DFT results

CsKAgBiI4Br2 in I-4m2 | PET-OMAD-S (machine-learned potential) | unit cell volume (Z = 2) 790.9 Å³